formula & space group & method & result \\
\hline
AlGa3As3Sb & Cm & HSE06 & unit cell volume 779.2 Å³; number of atoms in the cell 32 \\
Li$_4$ZnTeO$_6$ & Fddd & HSE06 & unit cell volume (96 atoms) 877.4 Å³ \\
LaCuSb & P6$_3$/mmc & LDA & unit cell volume 140.0 Å³; number of atoms in the cell 6; volume per atom 23.34 Å³ \\
FrZnBi & P-6m2 & r2SCAN & unit cell volume (Z = 1) 121.3 Å³; volume per atom 40.44 Å³ \\